First-principles data

formula  space group  theory  result
hexagonal MgCu₅  P6/mmm  WC  volume of the conventional unit cell (6 atoms) 81.78 Å³
orthorhombic RbNa₂BO₃  Pmmn  DFT (PBE)  volume of the conventional unit cell (Z = 2) 200.2 Å³
rhombohedral CoNiO₂  R3̄m  DFT (PBE)  volume of the conventional unit cell (hexagonal axes) 111.2 Å³; number of formula units Z 3
hexagonal BaSrNiCu  P6₃mc  DFT (r2SCAN)  volume of the conventional unit cell (8 atoms) 256.3 Å³
orthorhombic UBr₃Cl  Imm2  r2SCAN+rVV10  volume of the conventional unit cell 592.8 Å³; number of atoms in the cell 20
orthorhombic Rb₂Au₃Tl  Pmma  DFT (r2SCAN)  volume of the conventional unit cell (12 atoms) 356.5 Å³
orthorhombic Ta₂VSi₆  C222  DFT (r2SCAN)  volume of the conventional unit cell 249.1 Å³; number of formula units Z 2
NaY3GeS3  I4132  DFT (r2SCAN)  volume of the conventional unit cell (64 atoms) 1473 Å³; volume per atom 23.02 Å³
orthorhombic CaInCuS₃  Cmcm  BEEF-vdW  volume of the conventional unit cell 491.6 Å³; number of formula units Z 4; volume per atom 20.48 Å³
SiSn  P63/mmc  DFT (PBEsol)  volume of the conventional unit cell 87.72 Å³; number of formula units Z 2
orthorhombic MgCu₂  Cmcm  r2SCAN+rVV10  volume of the conventional unit cell 162.0 Å³; number of atoms in the cell 12
tetragonal CaMgF₄  I4₁md  DFT-LDA  volume of the conventional unit cell (24 atoms) 310.2 Å³; volume per atom 12.92 Å³
orthorhombic Mn₂Cu₂Sn₃  Pnma  DFT (r2SCAN)  volume of the conventional unit cell 507.6 Å³; number of formula units Z 4; volume per atom 18.13 Å³
orthorhombic PbZn₄S₄Te  Imm2  hybrid DFT (HSE06)  volume of the conventional unit cell (Z = 2) 480.9 Å³; volume per atom 24.04 Å³
CdZn2O3  P3m1  PET-OMat-S+D3(BJ) (machine-learned potential)  volume of the conventional unit cell (12 atoms) 162.2 Å³
pilsenite (Bi₄Te₃)  -  DFT (r2SCAN)  volume of the conventional unit cell (hexagonal axes) 756.7 Å³; number of atoms in the cell 21
body-centered cubic Ag  -  DFT (PBEsol)  volume of the conventional unit cell (2 atoms) 33.53 Å³; volume per atom 16.77 Å³
rhombohedral LiSc₄Ir₂  R3̄m  DFT (PBEsol)  volume of the conventional unit cell (hexagonal axes) 390.5 Å³; number of formula units Z 3
tetragonal Hf₂Ge₂PI  P4mm  PET-OMat-S (machine-learned potential)  volume of the conventional unit cell (Z = 1) 120.5 Å³
tetragonal LaPtGe₂Al  I4mm  OFR2  volume of the conventional unit cell 198.4 Å³; number of formula units Z 2
CuMg2GaSe4  Pmn21  r2SCAN+rVV10  volume of the conventional unit cell 380.5 Å³; number of atoms in the cell 16
Fe3Co4Sn  P4/mmm  PET-OMat-S (machine-learned potential)  volume of the conventional unit cell (8 atoms) 99.85 Å³; volume per atom 12.48 Å³
monoclinic TaVO₅  C2/m  DFT (PBEsol)  volume of the conventional unit cell (Z = 4) 474.6 Å³
triclinic CdICl₂  P1̄  r2SCAN+rVV10  volume of the conventional unit cell 246.8 Å³; number of formula units Z 2